Calculated properties

Q: What does r2SCAN+rVV10 give for rhombohedral LaYGeSe (space group R3m)?
A: The B0 is 67 GPa.

Q: What does HSE06+SOC give for electrons in Cu2ZnGeSe2S2 (space group Pmn21)?
A: The thermoelectric power at 900 K and a carrier density of 1e+18 cm⁻³ is -481 uV/K, the thermoelectric power at 900 K and a carrier density of 1e+19 cm⁻³ is -296 uV/K, the thermoelectric power at 900 K and a carrier density of 1e+20 cm⁻³ is -172 uV/K and the thermoelectric power at 900 K and a carrier density of 1e+21 cm⁻³ is -92 uV/K.

Task: estimate the DFT-r2SCAN result for amorphous cobalt-niobium-tantalum alloy (66 at.% Co, 18 at.% Nb and 16 at.% Ta) (remark: a learned potential made the glass).
Answer: harmonic heat capacity at 500 K 0.288 kJ/(kg K) and harmonic heat capacity at 600 K 0.290 kJ/(kg K)

Task: estimate the r2SCAN+rVV10 result for beta-TeO2 (space group Pbca).
Answer: computed dE_g^dir/d ln V 5.46 eV and inverse volume compressibility 28.6 GPa
Measurements on it find a bulk modulus of 51.3 GPa (orthorhombic).

Task: estimate the DFT-HSE06 result for HgInGa4Se8 (space group P-42m) (-1% biaxial strain in the (001) plane).
Answer: computed bandgap 0.00 eV

Task: estimate the DFT-HSE06 result for Ge substituting for Ga at the Pd(001)/GaN(0001) interface (1.42×10¹⁴ per cm²) (remark: the reference site may not be converged; a lone dopant may differ; an idealized interface; the same calculation in r2SCAN failed its lab check on Si and Ge).
Answer: bulk-to-interface segregation energy ΔE_seg (GaN bulk reference) -1.73 eV

Task: estimate the r2SCAN+rVV10 result for monoclinic Ag2InGaTe2Se2 (20-1) (space group C2) (AgInTe2 termination above AgGaSe2, from the bulk band edges).
Answer: surface ionization energy 5.41 eV

Q: What does DFT-r2SCAN give for Ba3As2S8 (space group R-3m)?
A: The r2SCAN band gap before spin-orbit correction is 1.27 eV.